First-principles data

* CdI6In4 (space group P4/mnc): r²SCAN+rVV10 average Bader volume of Cd 18.3 Å3, average Bader volume of In 29.3 Å3, average Bader volume of I 42.6 Å3
* Ba4TiRu3O12 (space group R-3m), La substituting for Ba (site 2 of 2), 1 in 8: HSEsol net spin magnetisation per cell 7 Bohr magnetons, maximum local spin moment 1.230 Bohr magnetons
* chalcopyrite magnesium silicon arsenide (space group I-42d): HSE electronic part of the relative permittivity (εel) 8.48, refractive index (RI) 2.91, birefringence 0.060, below-gap reflectance 0.239, electronic polarisability 15.9 Å³ per formula unit
* Cd2Pr (space group P6/mmm): r²SCAN Pr 5d orbital occupancy per atom 2.8, EF-referenced center of mass of the occupied Pr 5d partial DOS -1.63 eV, Cd 4d orbital occupancy per atom 9.9, EF-referenced center of mass of the occupied Cd 4d partial DOS -9.02 eV